r2SCAN+rVV10 predicts that CuHgSeBr (Pmma, #51) has a unit cell volume of 405.9 Å³ and a number of formula units Z of 4.
r2SCAN+rVV10 predicts that V4Ni2Pd (Cmmm, #65) has a unit cell volume (14 atoms) of 176.4 Å³.
HSE predicts that BaAu2ThO4 (C2/m) has a unit cell volume (Z = 2) of 330.2 Å³ and a volume per atom of 20.64 Å³.
HSE gives CaLaBiZrO6 (R3, #146) a unit cell volume (hexagonal axes, 30 atoms) of 453.0 Å³ and a volume per atom of 15.10 Å³.